Simulation summary

We ran DFT (r2SCAN) on Hg7MgTe8 (#121) and found that its unit cell volume is 1131 Å³ and its number of formula units Z is 2. We ran DFT (r2SCAN) on langasite-type SnGa5La3O14 and found that its unit cell volume (Z = 1) is 307.7 Å³. When Hf3ScCuGe4Se12 (#160) is calculated with r2SCAN+D4, the unit cell volume (hexagonal axes) is 1545 Å³ and the number of formula units Z is 3. We ran DFT-PBEsol on AgCu2Ga5 (Cm) and found that its unit cell volume (Z = 2) is 246.2 Å³. When CoFeTi2 (#123) is calculated with mBEEF (remark: doubtful), the unit cell volume (Z = 1) is 52.50 Å³ and the volume per atom is 13.12 Å³. We ran DFT-PBEsol on TaBa3N3 (#63) and found that its unit cell volume (Z = 4) is 631.0 Å³ and its volume per atom is 22.54 Å³. We ran PET-OMat-S (machine-learned potential) on Hg5CdTe6 (#6) and found that its unit cell volume is 443.5 Å³ and its number of atoms in the cell is 12. We ran r2SCAN+rVV10 on Ru2BiO5 (#14) and found that its unit cell volume is 725.8 Å³, its number of formula units Z is 8 and its volume per atom is 11.34 Å³.